DFT results

The (2-12) facet of As2 Cs2 O16 Sn1 Ti1 W2 (P1) was studied in r²SCAN, where its γ_surf equals 0.43 J/m2.
Within r²SCAN+rVV10, the (001) facet of calcium tin selenide (Ca2SnSe4) (Cmmm) is found to have a γ_surf of 0.55 J/m2.